α-Ge, H–Sb defect pair (H_i–Sb_Ge) by r2SCAN -> E_bind (energy cost of separating the pair) for (Sb_Ge–H_i) (q = 0) formed from Sb_Ge (q = +1) + H_i (q = -1) 0.82 eV